Computed values

Calculations on Sr$_3$Cr(BO$_3$)$_3$ [R$\bar{3}$, #148] with r2SCAN+U yield a constant-volume heat capacity at 50 K of 38 J/(mol K), a constant-volume heat capacity at 100 K of 115 J/(mol K), a constant-volume heat capacity at 200 K of 211 J/(mol K), a constant-volume heat capacity at 298 K of 266 J/(mol K), a constant-volume heat capacity at 600 K of 344 J/(mol K) and a constant-volume heat capacity at 1000 K of 376 J/(mol K).
With r2SCAN+U, we obtain for the yttrium chromium oxide Y$_3$CrO$_6$ [R$\bar{3}$, #148] a 50 K vibrational entropy of 8 J/(mol K), a 100 K vibrational entropy of 36 J/(mol K), a 200 K vibrational entropy of 113 J/(mol K), a 298 K vibrational entropy of 184 J/(mol K), a 600 K vibrational entropy of 336 J/(mol K) and a 1000 K vibrational entropy of 459 J/(mol K).
Calculations on Ni$_2$AuIn intermetallic [P4/mmm, #123] with r²SCAN yield a formation energy relative to the convex hull of 44 meV per atom, a cohesive energy E$_c$ of 3.88 eV per atom, a total density of states (TDOS) at E$_F$ of 0.24 per eV per atom, a bare Sommerfeld coefficient of 2.28 mJ/(mol K²), a crystal density of 12.41 g/cc and an energy of formation including the spin-orbit interaction of -0.111 eV per atom.
Calculations on Co$_2$Ni$_2$Cu$_3$ intermetallic [Imm2, #44] with PBEsol+DMFT yield a Sommerfeld coefficient γ of 114.52 mJ/(mol K²).
With r²SCAN, we obtain for Sc2VGaN [P4/mmm] a formation energy relative to the convex hull of 72 meV per atom, a cohesive energy E$_c$ of 5.18 eV per atom, a total density of states (TDOS) at E$_F$ of 0.47 per eV per atom, a bare Sommerfeld coefficient of 5.55 mJ/(mol K²) and a crystal density of 4.85 g/cc.
With r²SCAN, we obtain for Y$_3$CO$_2$ [Immm, #71] a formation energy relative to the convex hull of 0.0 meV per atom, a cohesive energy E$_c$ of 6.67 eV per atom, a total density of states (TDOS) at E$_F$ of 0.20 per eV per atom, a bare Sommerfeld coefficient of 2.82 mJ/(mol K²) and a crystal density of 5.84 g/cc.
Calculations on IrSbAs [P2$_1$/c, #14] with PET-OMAD-S (machine-learned potential) yield a softest optical mode frequency at q = 0 (negative if unstable) of 79.50 1/cm, a linear CTE α$_{avg}$ (300 K) of 6.662 10⁻⁶/K, a Grüneisen parameter at room temperature of 1.393, an isobaric heat capacity C$_p$ at room temperature of 70.98 J/(mol K) and a S_298.15 of 96.60 J/(mol K).
Calculations on Nb5MoSb2 [P-4m2] with r²SCAN yield a formation energy relative to the convex hull of 0.0 meV per atom, a cohesive energy E$_c$ of 5.68 eV per atom, a total density of states (TDOS) at E$_F$ of 0.38 per eV per atom, a bare Sommerfeld coefficient of 7.12 mJ/(mol K²), a crystal density of 9.26 g/cc and an energy of formation including the spin-orbit interaction of -0.320 eV per atom.